SeTe2 in P6_3mc, no. 186 | r2SCAN+rVV10 | formation energy per atom: 0.04 eV/atom